Computed values

amorphous Hf2Si2O5N2, Pt on Si's site; HSE06 (remark: this method missed its lab check in oxides; a learned potential made the glass); standard deviation over sites of the vertical level above valence band (charge +1 to 0): 1.13 eV; standard deviation over sites of the vertical level above valence band (charge 0 to -1): 0.42 eV; standard deviation over sites of the vertical level above valence band (charge -1 to 0): 0.32 eV; standard deviation over sites of the vertical level above valence band (charge -1 to -2): 0.40 eV; standard deviation over sites of the vertical level above valence band (charge -2 to -1): 0.45 eV; standard deviation over sites of the vertical level above valence band (charge -3 to -2): 0.62 eV
glassy Ti0.3333O0.6667, Ce substitutional on Ti; HSE06 (remark: this method missed its lab check; a learned potential made the glass); standard deviation over sites of the vertical level above valence band (charge +1 to 0): 0.11 eV; standard deviation over sites of the vertical level above valence band (charge 0 to -1): 0.16 eV; standard deviation over sites of the vertical level above valence band (charge -1 to 0): 0.25 eV
hydrogenated amorphous silicon, with 10% H, electrons trapped by the film itself; HSE06 (remark: this method missed its lab check in oxides; a learned potential made the glass); standard deviation over sites of the vertical level above valence band (charge -1 to 0): 0.49 eV
glassy Al0.4286N0.1429O0.4286, Ni substitutional on Al; HSE06 (remark: this method missed its lab check in oxides; a learned potential made the glass); standard deviation over sites of the vertical level above valence band (charge 0 to -1): 0.60 eV; standard deviation over sites of the vertical level above valence band (charge -1 to 0): 0.28 eV; standard deviation over sites of the vertical level above valence band (charge -2 to -1): 0.77 eV
glassy Ta0.2857O0.7143, Re substitutional on Ta; HSE06 (remark: this method missed its lab check; a learned potential made the glass); standard deviation over sites of the vertical level above valence band (charge -2 to -1): 0.65 eV
glassy Sr0.2Ti0.2O0.6, C substitutional on O; HSE06 (remark: this method missed its lab check; a learned potential made the glass); standard deviation over sites of the vertical level above valence band (charge -2 to -1): 0.26 eV
amorphous HfAl2O5, Ga on Al's site; HSE06 (remark: this method missed its lab check; a learned potential made the glass; only 2 of 6 sites gave a value); standard deviation over sites of the vertical level above valence band (charge +1 to 0): 0.07 eV
amorphous Al2O3, interstitial Zn; HSE06 (remark: this method missed its lab check; a learned potential made the glass); standard deviation over sites of the vertical level above valence band (charge +1 to +2): 0.39 eV; standard deviation over sites of the vertical level above valence band (charge +1 to 0): 0.21 eV; standard deviation over sites of the vertical level above valence band (charge 0 to +1): 0.41 eV
glassy Ge0.3333O0.6667, Al substitutional on Ge; HSE06 (remark: this method missed its lab check; a learned potential made the glass); standard deviation over sites of the vertical level above valence band (charge 0 to -1): 0.23 eV; standard deviation over sites of the vertical level above valence band (charge -1 to 0): 0.13 eV
glassy Zr0.1818Al0.1818O0.6364, Ag substitutional on Al; HSE06 (remark: this method missed its lab check; a learned potential made the glass); standard deviation over sites of the vertical level above valence band (charge +1 to 0): 0.66 eV; standard deviation over sites of the vertical level above valence band (charge 0 to -1): 0.44 eV; standard deviation over sites of the vertical level above valence band (charge -1 to 0): 0.49 eV; standard deviation over sites of the vertical level above valence band (charge -1 to -2): 0.55 eV; standard deviation over sites of the vertical level above valence band (charge -2 to -1): 0.26 eV
amorphous ZrSiO4, B on Si's site; HSE06 (remark: this method missed its lab check; a learned potential made the glass); standard deviation over sites of the vertical level above valence band (charge 0 to -1): 0.62 eV
glassy In0.4O0.6, Mn substitutional on In; HSE06 (remark: this method missed its lab check; a learned potential made the glass); standard deviation over sites of the vertical level above valence band (charge +2 to +1): 0.30 eV; standard deviation over sites of the vertical level above valence band (charge 0 to +1): 0.14 eV; standard deviation over sites of the vertical level above valence band (charge -1 to 0): 0.26 eV
glassy Si0.3333O0.6667, Se substitutional on O; HSE06 (remark: this method missed its lab check; a learned potential made the glass; HSE06 spreads holes too much in silica; only 2 of 6 sites gave a value); standard deviation over sites of the vertical level above valence band (charge +1 to +2): 1.00 eV
amorphous La2Si2O7, O vacancy; HSE06 (remark: this method missed its lab check; a learned potential made the glass); standard deviation over sites of the vertical level above valence band (charge +1 to +2): 1.42 eV; standard deviation over sites of the vertical level above valence band (charge +1 to 0): 0.81 eV; standard deviation over sites of the vertical level above valence band (charge 0 to +1): 0.78 eV; standard deviation over sites of the vertical level above valence band (charge -1 to 0): 0.26 eV; standard deviation over sites of the vertical level above valence band (charge -2 to -1): 0.87 eV
amorphous Si2N2O, W on Si's site; HSE06 (remark: this method missed its lab check in oxides; a learned potential made the glass; often inside a band); standard deviation over sites of the vertical level above valence band (charge +1 to +2): 0.32 eV
glassy La0.1818Hf0.1818O0.6364, N interstitial defect; HSE06 (remark: this method missed its lab check; a learned potential made the glass); standard deviation over sites of the vertical level above valence band (charge +1 to 0): 0.34 eV; standard deviation over sites of the vertical level above valence band (charge 0 to +1): 0.23 eV; standard deviation over sites of the vertical level above valence band (charge 0 to -1): 0.26 eV; standard deviation over sites of the vertical level above valence band (charge -1 to 0): 0.19 eV; standard deviation over sites of the vertical level above valence band (charge -2 to -1): 0.39 eV; standard deviation over sites of the vertical level above valence band (charge -2 to -3): 0.54 eV
glassy La0.2Al0.2O0.6, Si substitutional on O; HSE06 (remark: this method missed its lab check; a learned potential made the glass; only 3 of 6 sites gave a value); standard deviation over sites of the vertical level above valence band (charge +2 to +1): 0.26 eV; standard deviation over sites of the vertical level above valence band (charge +1 to 0): 0.12 eV
glassy Al0.5N0.5, Cl interstitial defect; HSE06 (remark: this method missed its lab check in oxides; a learned potential made the glass); standard deviation over sites of the vertical level above valence band (charge 0 to -1): 0.18 eV
glassy Sn0.3333O0.6667, Mo substitutional on Sn; HSE06 (remark: this method missed its lab check; a learned potential made the glass); standard deviation over sites of the vertical level above valence band (charge +1 to +2): 0.31 eV; standard deviation over sites of the vertical level above valence band (charge 0 to +1): 0.19 eV
glassy Te0.3333O0.6667, Ni substitutional on Te; HSE06 (remark: this method missed its lab check; a learned potential made the glass; only 3 of 6 sites gave a value); standard deviation over sites of the vertical level above valence band (charge -3 to -2): 0.66 eV